DFT results

| compound | symmetry | method | worst-axis resistivity scaling figure of merit ρ_0 × λ [×10⁻¹⁶ Ω m²] |
|---|---|---|---|
| SrNiRhGa2 | I-4m2 | r2SCAN meta-GGA | 23.8 |
| NbFeAs | Pnma | r2SCAN meta-GGA | 41.3 |